Computed values

monoclinic Sc4BiPTe2 [P2/m, #10]
functional: DFT-r2SCAN
unscreened Drude ħω_p: 3.07 eV
lowest principal unscreened plasma frequency: 2.48 eV
lowest plasmon energy ħω_pl: 16.48 eV
total solar absorptance of an opaque surface: 61 %
visible light transmittance of a 10 nm film: 43 %
spectral extent of optical hyperbolicity: 0.08 eV

SrAl2Te4 [P4/nbm]
functional: PET-OMAD-S (machine-learned potential)
wavenumber of the lowest-lying optical phonon at the Brillouin zone centre (negative if imaginary): 40.03 cm-1

MnSnO4 [Cmmm], at 600 K
functional: r2SCAN+U
force from third-order IFCs as % of that from second-order IFCs at classical thermal displacements: 19
% of heat-carrying phonon scattering from 4ph processes: 9
100 × κC/(κP + κC): 3

monoclinic AgGa11Sn [C2/m, #12]
functional: DFT-r2SCAN
mean Bader basin volume V_Bader of Ag: 19.9 Å3
mean Bader basin volume V_Bader of Ga: 18.7 Å3
mean Bader basin volume V_Bader of Sn: 26.9 Å3

Cu2CdGeSeS3 [Cm], temperature: 300, carriers: electrons, doping: 19
functional: AMSET in r2SCAN with spin-orbit coupling
μn at 300 K from AMSET: 755 cm² V⁻¹ s⁻¹
AMSET thermopower at n = 10¹⁹ cm⁻³ and T = 300 K: -93 μV/K
AMSET power factor at 300 K and optimal electron doping: 7.4 μW/(cm K²)

tetragonal La9ScMg2 [P4/mmm, #123]
functional: DFT-r2SCAN
formation energy from the elements: -0.01 eV/atom

cubic Sr3Ni4Ga4 [I-43m, #217]
functional: DFT-r2SCAN
mean net atomic charge of Sr from Bader analysis: 1.30 e
mean net atomic charge of Ni from Bader analysis: -0.56 e
mean net atomic charge of Ga from Bader analysis: -0.41 e

tetragonal CaIn5Al [P4/mmm, #123]
functional: DFT-r2SCAN
spectral extent of optical hyperbolicity: 0.00 eV
absorptive part ε2 of the interband dielectric function averaged from 800 to 2500 nm: 50